DFT results

r²SCAN predicts that Al₂Zn₇ (space group No. 162) has an energy above hull of 33 meV/atom, a cohesive energy of 1.91 eV/atom, a states at Fermi level of 0.27 per eV per atom, an unenhanced Sommerfeld coefficient of 5.67 mJ/(mol K²) and a density of 6.39 g/cm³.

r²SCAN gives Zn₂Y₇Te₂ (space group No. 44) an energy above hull of 0.0 meV/atom, a cohesive energy of 4.03 eV/atom, a states at Fermi level of 0.68 per eV per atom, an unenhanced Sommerfeld coefficient of 17.7 mJ/(mol K²), a density of 5.43 g/cm³ and a formation energy with spin-orbit coupling of -0.727 eV/atom.

r²SCAN gives NiAsP (space group No. 14) an energy above hull of 17 meV/atom, a cohesive energy of 3.98 eV/atom, a states at Fermi level of 0.29 per eV per atom, an unenhanced Sommerfeld coefficient of 2.04 mJ/(mol K²) and a density of 6.08 g/cm³.

r²SCAN gives Al₂Cu₂Ca₃ (space group No. 57) an energy above hull of 17 meV/atom, a cohesive energy of 3.27 eV/atom, a states at Fermi level of 0.49 per eV per atom, an unenhanced Sommerfeld coefficient of 8.05 mJ/(mol K²) and a density of 3.12 g/cm³.

r²SCAN predicts that Zn₂PtTi (space group No. 216) has an energy above hull of 10 meV/atom, a cohesive energy of 3.93 eV/atom, a states at Fermi level of 0.38 per eV per atom, an unenhanced Sommerfeld coefficient of 3.60 mJ/(mol K²), a density of 10.67 g/cm³ and a formation energy with spin-orbit coupling of -0.593 eV/atom.

r²SCAN gives CdIrGd₄ (space group No. 216) an energy above hull of 0.0 meV/atom, a cohesive energy of 4.56 eV/atom, a states at Fermi level of 0.52 per eV per atom, an unenhanced Sommerfeld coefficient of 7.38 mJ/(mol K²), a density of 9.58 g/cm³ and a formation energy with spin-orbit coupling of -0.503 eV/atom.

r²SCAN predicts that TiVAl (space group P63/mmc) has an energy above hull of 46 meV/atom, a cohesive energy of 4.61 eV/atom, a states at Fermi level of 0.39 per eV per atom, an unenhanced Sommerfeld coefficient of 2.76 mJ/(mol K²) and a density of 4.47 g/cm³.

r²SCAN gives NiAu4Zn2 (space group I4/mmm) an energy above hull of 23 meV/atom, a cohesive energy of 3.18 eV/atom, a states at Fermi level of 0.22 per eV per atom, an unenhanced Sommerfeld coefficient of 3.64 mJ/(mol K²), a density of 14.11 g/cm³ and a formation energy with spin-orbit coupling of -0.154 eV/atom.